DFT results

## Hf3IrAl3Si2 in P-62m
r2SCAN results
energy above hull (E_hull): 79 meV/atom
cohesive energy E_c: 5.91 eV per atom
density of states at the Fermi level: 0.60 per eV per atom
band value of the electronic specific heat coefficient: 12.78 mJ/(mol K²)
crystallographic density D_x: 9.69 g cm⁻³
formation energy with SOC: -0.766 eV per atom

## Au2Ga2Sn in P6_3/mmc
r2SCAN results
energy above hull (E_hull): 0.0 meV/atom
cohesive energy E_c: 3.35 eV per atom
density of states at the Fermi level: 0.31 per eV per atom
band value of the electronic specific heat coefficient: 3.70 mJ/(mol K²)
crystallographic density D_x: 10.62 g cm⁻³
formation energy with SOC: -0.218 eV per atom